With r²SCAN, we obtain for V5MoRu2 in I4/mmm (remark: metallic, and in good metals electrons carry most of the heat) a bulk modulus divided by modulus of rigidity of 2.31, a speed of longitudinal sound waves of 6.80 km/s, a shear sound velocity of 3.56 km/s, a mean sound velocity vm of 3.99 km/s, a θ_Debye of 499 K and a κ_min of 1.4 W/(m K).

Calculations on Ni3Ge on GaN(000-1) with r²SCAN yield an interfacial energy of 1.82 J m-2.

With HSE06 with spin–orbit coupling, we obtain for electrons in the conduction band of YGaF6 in Fm-3m a S (900 K, doping 1e+18 cm⁻³) of -570 μV K⁻¹, a S (900 K, doping 1e+19 cm⁻³) of -373 μV K⁻¹ and a S (900 K, doping 1e+20 cm⁻³) of -185 μV K⁻¹.

Calculations on KSrBi in Pnma with r2SCAN+rVV10 yield an EFG tensor eigenvalue Vzz for K of 0.62 ×10²¹ V/m², a ηQ(K) of 0.60, an absolute value of eQV_zz/h at the potassium nucleus of 0.907 MHz, a frequency of the uppermost K NQR line of 0.480 MHz, an EFG tensor eigenvalue Vzz for Sr of 2.03 ×10²¹ V/m² and a ηQ(Sr) of 0.39.

With r²SCAN, we obtain for Li3RaAs2 in C2/m a Bader volume averaged over Li sites of 4.0 Å³, a Bader volume averaged over Ra sites of 32.8 Å³ and a Bader volume averaged over As sites of 44.6 Å³.

With r2SCAN+rVV10, we obtain for AuGeSb in C2 an imaginary part of the interband dielectric function at 3 eV of 21 and an imaginary part of the interband dielectric function at 5 eV of 8.2.

Calculations on C8H6N6O5 in P-1 with r2SCAN+rVV10 yield a distance between the nearest carbon and hydrogen atoms of 1.08 Å, a distance between the nearest oxygen and nitrogen atoms of 1.22 Å, a NN N–N separation of 1.28 Å, a distance between the nearest carbon and nitrogen atoms of 1.31 Å, a distance between the nearest carbon and oxygen atoms of 1.33 Å and a NN C–C separation of 1.38 Å.

With r2SCAN with HSE06 band edges, we obtain for a S-on-N substitution in wurtzite aluminum nitride (at the allowed chemical potentials that minimize its formation energy) (remark: further charges may be stable) a formation energy with the Fermi level at midgap of 1.13 eV.

With r2SCAN+rVV10, we obtain for ZrPtGe(100) covered by hexagonal Co(10-10) a work of separation (WoS) of 3.92 J m-2, a d_min (film–substrate) of 2.46 Å and a junction contact potential of 1.19 eV.

With HSE06, we obtain for Mg(IO3)2 (magnesium iodate) in P2_1 a calculated bandgap of 4.99 eV.

With r²SCAN, we obtain for ScRuIn in Cmcm a bare Drude plasma energy of 1.89 eV, a smallest principal Drude plasma energy ħω_p of 1.62 eV, a position of the lowest plasmon resonance of 13.11 eV, a solar absorptivity of the opaque material of 46 %, a VLT (10 nm film) of 19 % and a width of the hyperbolic region of 0.00 eV.

With r²SCAN, we obtain for the (010) surface of alpha-RuP4 in P21/c (9.3 Å film) a surface EA of 4.86 eV.